First-principles data

Rb2GeBr2Cl4 in I4/mmm was studied in HSE06, where its computed band-gap energy equals 2.49 eV.

Tl5BiSe4 in C2/m was studied in HSE06, where its computed band-gap energy equals 0.59 eV.

Co2N in Pnnm (sheared by +3.6% between the [010] and [100] axes) was studied in PBEsol+DMFT, where its computed band-gap energy equals 0.00 eV.

C16H16N2O5Zn in P-1 was studied in HSE06, where its computed band-gap energy equals 4.70 eV.